First-principles data

GeSi2O6 [Pbcn], ion: Cu, by: interstitial, directions: 1
functional: r²SCAN (on a learned potential's structures, which DFT didn't relax again where its forces were small, with any size correction from that potential's own relaxations)
lowest energy barrier for long-range migration of interstitial Cu: 2.21 eV